Calculated properties

* cubic LiLuPtIn (F$\bar{4}$3m): PBEsol net magnetic moment 0.00 μB per formula unit
* tetragonal Ag$_{2}$RhCu (P4mm): MS1 (remark: another spin order may be lower) magnetic moment 0.71 μB per formula unit
* orthorhombic K$_{3}$CrO(CO$_{3}$)$_{2}$ (Cmmm): r2SCAN+U total spin moment 0.00 μB/formula unit
* Ba2V5O9 (P4/mmm): r2SCAN+U net moment per formula unit 0.00 μB
* rhombohedral Mg$_{2}$GaSbO$_{6}$ (R3): HSEsol total magnetic moment 0.00 μB per formula unit
* cubic La$_{3}$Ru$_{4}$Sn$_{4}$ (I$\bar{4}$3m): r2SCAN total magnetic moment 0.00 μB per formula unit
* monoclinic VCrGa (C2/m): r2SCAN net magnetic moment per f.u. 0.00 Bohr magnetons
* LaMg4In2 (Pnnm): r2SCAN net moment 0.00 μB/formula unit
* monoclinic Ni$_{5}$O$_{4}$(AsO$_{4}$)$_{2}$ (C2): r2SCAN+U magnetic moment 2.00 μB/formula unit
* monoclinic CaPtF$_{5}$ (C2/c): r2SCAN magnetic moment per formula unit 0.00 μB
* trigonal K$_{14}$Mn$_{2}$O$_{9}$ (P$\bar{3}$): r2SCAN (remark: another spin order may be lower) magnetic moment per formula unit 10.0 μB
* tetragonal LiHCl$_{2}$ (P$\bar{4}$2$_{1}$m): optB86b-vdW magnetic moment 0.00 μB/formula unit